{"compound": "La2O2Se", "space_group": "P-3m1", "method": "HSE06 hybrid DFT", "theoretical band gap [eV]": 3.38}